Calculations on xenotime HoO$_4$P with RPBE yield a conventional cell volume of 300.2 Å³ and a number of formula units Z of 4. Calculations on Al6NP4As in P3m1 with hybrid DFT (HSE06) yield a conventional cell volume of 228.6 Å³, a number of atoms in the cell of 12 and a volume per atom of 19.05 Å³. Calculations on CuIrGa2 in Fm-3m with DFT (LDA) yield a conventional cell volume (16 atoms) of 212.7 Å³. Calculations on LaTe$_6$Y$_3$ in P2$_1$/m with r2SCAN+rVV10 yield a conventional cell volume (20 atoms) of 665.8 Å³. With r2SCAN+rVV10, we obtain for Na$_2$RbTe$_2$ in P2$_1$/m a conventional cell volume (10 atoms) of 359.0 Å³ and a volume per atom of 35.90 Å³. Calculations on Al5As2Sb3 in R-3m with hybrid DFT (HSE06) yield a conventional cell volume (hexagonal axes, 30 atoms) of 633.2 Å³. With PET-MAD (a learned potential that was trained on r2SCAN), at its own relaxed structure and not DFT's, we obtain for C15 Ir$_2$Y in Fd$\bar{3}$m a conventional cell volume (Z = 8) of 430.6 Å³. Calculations on Si$_4$TiV in P2/c with DFT (PBE) yield a conventional cell volume of 161.4 Å³ and a number of atoms in the cell of 12. Calculations on Fe$_2$O$_9$Pb$_3$Ru in P4/mmm with rMS-RPBEl (remark: doubtful: the cells may be in different spin or electronic states, so their differences needn't come from the stated change) yield a conventional cell volume of 182.5 Å³ and a number of formula units Z of 1. With LAK, we obtain for AlGa$_5$P$_6$ in P3m1 a conventional cell volume (12 atoms) of 251.4 Å³. Calculations on B$_3$BeTa$_4$ in Amm2 with DFT (r2SCAN) yield a conventional cell volume of 185.3 Å³ and a number of atoms in the cell of 16. With r2SCAN+rVV10, we obtain for AuTe2Br in Cmcm a conventional cell volume of 455.0 Å³ and a number of atoms in the cell of 16. With DFT (r2SCAN), we obtain for Li$_4$O$_5$Os in P$\bar{1}$ a conventional cell volume (Z = 2) of 174.6 Å³. Calculations on Pb$_4$STe$_3$ in R3m with PET-OMat-S (machine-learned potential) (remark: doubtful: it relaxed to a cell whose proportions differ from the given one's by over 8%) yield a conventional cell volume (hexagonal axes) of 1044 Å³, a number of formula units Z of 3 and a volume per atom of 43.49 Å³. With DFT (PBE), we obtain for infinite-layer CaCoO$_2$ in P4/mmm a conventional cell volume of 46.86 Å³ and a number of atoms in the cell of 4. Calculations on Te$_4$TiZr in C2/m with r2SCAN+D3(BJ) yield a conventional cell volume of 347.6 Å³, a number of formula units Z of 2 and a volume per atom of 28.97 Å³. With MACE-MPA-0 (machine-learned potential), we obtain for NbNi in P4/mmm a conventional cell volume of 28.85 Å³ and a number of atoms in the cell of 2. With r2SCAN+rVV10, we obtain for Cr$_2$MgSe$_4$ in Fd$\bar{3}$m a conventional cell volume (Z = 8) of 1217 Å³. With DFT (r2SCAN), we obtain for CHfN$_4$Zr$_4$ in Imm2 a conventional cell volume of 243.5 Å³, a number of atoms in the cell of 20 and a volume per atom of 12.17 Å³. With DFT (r2SCAN), we obtain for PdAu2O4 in I41/a a conventional cell volume of 354.8 Å³, a number of atoms in the cell of 28 and a volume per atom of 12.67 Å³. With DFT (r2SCAN), we obtain for Fe$_5$Hf in F$\bar{4}$3m a conventional cell volume of 319.8 Å³ and a number of atoms in the cell of 24. With r2SCAN+rVV10, we obtain for SrAg2F4 in P4/nmm a conventional cell volume of 201.3 Å³ and a number of atoms in the cell of 14. With SevenNet-0 (machine-learned potential), we obtain for As$_2$Cd$_2$Sr in P$\bar{3}$m1 a conventional cell volume of 133.5 Å³ and a number of formula units Z of 1. Calculations on SrH4O2BrCl in Cm with MACE-MPA-0 (machine-learned potential) (remark: doubtful: it relaxed to a cell whose proportions differ from the given one's by over 8%) yield a conventional cell volume of 363.9 Å³ and a number of atoms in the cell of 18. With r2SCAN+rVV10, we obtain for Cl$_3$ErNSm in C2/m a conventional cell volume (Z = 4) of 541.7 Å³ and a volume per atom of 22.57 Å³. With DFT (LDA), we obtain for Ag$_2$Ga$_2$SSe$_3$ in C2 a conventional cell volume of 361.9 Å³ and a number of formula units Z of 2. With WC, we obtain for AsBiGaIn in Pmm2 a conventional cell volume (Z = 1) of 121.8 Å³. Calculations on CaSnZn in P6$_3$mc with MS2 yield a conventional cell volume of 139.1 Å³ and a number of formula units Z of 2. With SevenNet-l3i5 (machine-learned potential), we obtain for AgBaSrZn in R3m a conventional cell volume (hexagonal axes) of 461.5 Å³ and a number of atoms in the cell of 12. Calculations on zinc-blende HgSe in F$\bar{4}$3m with PET-OMAD-S (machine-learned potential) yield a conventional cell volume of 230.7 Å³ and a number of atoms in the cell of 8. With DFT (LDA), we obtain for InGaAsSb in P3m1 a conventional cell volume of 110.3 Å³, a number of formula units Z of 1 and a volume per atom of 27.57 Å³. Calculations on Cu$_3$KTe$_2$ in C2/m with r2SCAN+rVV10 yield a conventional cell volume (Z = 4) of 549.8 Å³.